Q: What does PET-OMAD-S+D3(BJ) (machine-learned potential) give for a 2D form of Sb$_{2}$SeTe$_{2}$ (P$\bar{1}$, triclinic) (1 layer)?
A: The energy of cleavage is 0.7 J/m².